{"compound": "FeSi-type CoSi", "method": "RPBE", "unit cell volume [Å³]": 89.20, "number of formula units Z": 4}
{"compound": "In5P2As3", "space_group": "R3m", "method": "PET-MAD-S 1.6+D3(BJ) (machine-learned potential)", "unit cell volume (hexagonal axes) [Å³]": 807.4, "number of formula units Z": 3}
{"compound": "NiTi2", "space_group": "Fm-3m", "method": "PET-OMat-S (machine-learned potential)", "unit cell volume [Å³]": 199.7, "number of formula units Z": 4, "volume per atom [Å³]": 16.64}
{"compound": "VPt2Se6", "space_group": "P-3m1", "method": "r²SCAN+D3(BJ)", "unit cell volume (9 atoms) [Å³]": 187.8}
{"compound": "CuInSeS", "space_group": "I212121", "method": "r²SCAN", "unit cell volume (16 atoms) [Å³]": 365.3, "volume per atom [Å³]": 22.83}
{"compound": "BaRaCaSeO6", "space_group": "F-43m", "method": "vdW-DF2", "unit cell volume [Å³]": 615.1, "number of atoms in the cell": 40, "volume per atom [Å³]": 15.38}
{"compound": "CsMg4Sb2P", "space_group": "P4/mmm", "method": "r²SCAN+rVV10", "unit cell volume (Z = 1) [Å³]": 231.9}
{"compound": "ZnGa2S4", "space_group": "P-3m1", "method": "HSE06+D3", "unit cell volume [Å³]": 288.5, "number of atoms in the cell": 14, "volume per atom [Å³]": 20.61}